First-principles data

CaZn3Al2 in Cmcm / DFT (r2SCAN) / conventional cell volume (24 atoms) 443.0 Å³
Hf3Si3N8 in Imm2 / PET-MAD-S 1.6 (machine-learned potential) / unit-cell volume 311.2 Å³ / number of atoms in the cell 28
α-cristobalite GeO2 in P41212 / MS2 / unit-cell volume 175.9 Å³ / number of atoms in the cell 12 / volume per atom 14.66 Å³
TiW2Au in P4_2/mmc, tetragonal / DFT (r2SCAN) / unit cell volume (Z = 2) 128.8 Å³
Y2S3 in R-3c, rhombohedral / r2SCAN+D3(BJ)-ATM / conventional cell volume (hexagonal axes) 754.3 Å³ / number of formula units Z 6
MgZr3 in I4/mmm / PET-MAD-S 1.6 (machine-learned potential) / cell volume V (8 atoms) 182.2 Å³
KBa6TaSi6F42 in R-3, rhombohedral / DFT (r2SCAN) / unit cell volume (hexagonal axes, 168 atoms) 2221 Å³
K4AgAuSbP in Cm / DFT (PBEsol) / cell volume V (Z = 2) 483.6 Å³ / volume per atom 30.23 Å³
Cs3Al2Sb3 in P21/m / r2SCAN+rVV10 / unit-cell volume 597.1 Å³ / number of formula units Z 2
Hf3BN5 in P3, trigonal / DFT (r2SCAN) / cell volume V (Z = 7) 795.1 Å³
ZrCl4 in I4_1/amd, tetragonal / r2SCAN+D4 / unit cell volume 453.2 Å³ / number of atoms in the cell 20
RuIrSi4 in R-3m, rhombohedral / PET-OMat-S (machine-learned potential) (remark: doubtful: it relaxed to a cell whose proportions differ from the given one's by over 8%) / cell volume (hexagonal axes, 18 atoms) 279.7 Å³
ordered Cd0.8Zn0.2S in I-4m2, tetragonal / CAM-B3LYP / cell volume 488.1 Å³ / number of atoms in the cell 20
MgPSe3 in R-3, rhombohedral / DFT (LDA) / volume of the conventional unit cell (hexagonal axes, Z = 6) 673.8 Å³ / volume per atom 22.46 Å³
Ga6N2P3As in P3m1, trigonal / DFT (LDA) / unit cell volume (Z = 1) 205.8 Å³
TlCdInI2Br4 in C2, monoclinic / hybrid DFT (HSE06) / unit cell volume (18 atoms) 687.5 Å³
ScInS3 in R3c, rhombohedral / DFT (r2SCAN) / volume of the conventional unit cell (hexagonal axes) 653.9 Å³ / number of atoms in the cell 30 / volume per atom 21.80 Å³
NbOs2Al in Fm-3m, cubic / MACE-MPA-0 (machine-learned potential) / cell volume (Z = 4) 240.4 Å³
Li3Ag2Al5S10 in Pna21 / r2SCANh / conventional cell volume (80 atoms) 1635 Å³ / volume per atom 20.44 Å³
CsCl-type CoAl / rSCAN / unit cell volume 22.39 Å³ / number of atoms in the cell 2
In2GaBAs4 in I-42m, tetragonal / MACE-MPA-0 (machine-learned potential) / volume of the unit cell (Z = 2) 382.2 Å³
Ca2ZnO3 in Cmc2_1, orthorhombic / DFT (r2SCAN) / unit cell volume (Z = 4) 352.2 Å³
HfSeHI in Cm / SevenNet-l3i5+D3(BJ) (machine-learned potential) / unit-cell volume 156.1 Å³ / number of formula units Z 2 / volume per atom 19.52 Å³
Cs3WO3F3 in R3, rhombohedral / DFT (PBEsol) / unit-cell volume (hexagonal axes) 635.5 Å³ / number of atoms in the cell 30